crystal, symmetry, functional, remark, result
CoZn3Te4, P-42m, HISS, -, cell volume V 227.8 Å³; number of atoms in the cell 8; volume per atom 28.48 Å³
NbMoSi2, Imm2, PBEsol, -, unit cell volume 125.6 Å³; number of atoms in the cell 8
Ta4Ir, I4/m, vdW-DF2, -, unit cell volume 182.0 Å³; number of atoms in the cell 10
PbGe11, P3m1, PBEsol, -, unit cell volume 302.5 Å³; number of formula units Z 1
CaPd6Sn, P4/mmm, r²SCAN, -, unit cell volume (16 atoms) 265.1 Å³
wilkmanite (Ni3Se4), C2/m, PBE, -, volume of the conventional unit cell 238.8 Å³; number of atoms in the cell 14
TiMg, Pm-3m, EAM (force field), -, unit cell volume (Z = 1) 39.30 Å³
InAl2P2As, P63mc, HSE06, -, unit-cell volume (Z = 2) 275.2 Å³
AlBiS2, C2/c, HSE06, -, unit-cell volume (Z = 4) 349.6 Å³
Hf2TiO6, P42/mnm, r²SCAN, -, cell volume V 212.6 Å³; number of atoms in the cell 18
Nb3Mo3PtAl, R3, PW91, -, unit cell volume (hexagonal axes) 396.7 Å³; number of formula units Z 3
CsMnZr6I14, Cmce, r2SCAN+rVV10, -, unit-cell volume (Z = 4) 3066 Å³
HgSnAs, C2, r²SCAN, -, unit cell volume 330.6 Å³; number of atoms in the cell 12
HfIr3, Pm-3m, mBEEF, -, volume of the conventional unit cell (4 atoms) 58.78 Å³
Mg2Zn3O5, Imm2, PBEsol, -, volume of the conventional unit cell 236.9 Å³; number of formula units Z 2; volume per atom 11.85 Å³
zinc-blende SnC, F-43m, LDA, -, unit cell volume (8 atoms) 125.1 Å³; volume per atom 15.63 Å³
BaCo2Ge, P63/mmc, PBEsol, -, unit-cell volume (8 atoms) 163.4 Å³
ScGeTe3, P21/m, r2SCANh, -, cell volume (10 atoms) 307.6 Å³; volume per atom 30.76 Å³
Hf3ZrPd6Ag2, I4mm, SevenNet-0 (machine-learned potential), -, volume of the conventional unit cell 424.6 Å³; number of formula units Z 2
bcc In, -, r²SCAN, -, unit-cell volume (2 atoms) 53.44 Å³
alpha-MnTe, -, PBE, -, volume of the conventional unit cell 93.83 Å³; number of formula units Z 2
HfV2N2, Immm, r²SCAN, -, volume of the unit cell (10 atoms) 115.1 Å³
In2Si2Te3S3, Cm, rVV10, -, cell volume V 548.2 Å³; number of atoms in the cell 20
chalcopyrite MgSnAs2, -, PBEsol, -, cell volume 441.0 Å³; number of formula units Z 4
1T-FeI2, -, B3LYP, it relaxed far from the starting structure, cell volume V 149.6 Å³; number of formula units Z 1; volume per atom 49.87 Å³
PbCdSSe, P63mc, AM05, -, unit cell volume 254.3 Å³; number of formula units Z 2
SnOS, P213, PBE, -, volume of the unit cell 196.1 Å³; number of atoms in the cell 12
kagome FeGe, -, PBEsol, -, cell volume (Z = 3) 82.73 Å³
NiAg3, Pm-3m, HSE12s, -, unit cell volume (4 atoms) 63.50 Å³; volume per atom 15.87 Å³
vacancy-ordered double perovskite Rb2PtI6, -, PBEsol, -, cell volume V (Z = 4) 1384 Å³
Ca2P, R-3m, LDA, -, "unit-cell volume (hexagonal axes, 9 atoms) 289.7 Å³"
Mn2VO4, Fd-3m, r²SCAN, -, cell volume (56 atoms) 621.6 Å³